First-principles data

HfSi₂ (hafnium disilicide) (P6/mmm); PBEsol; conventional cell volume 47.94 Å³; number of formula units Z 1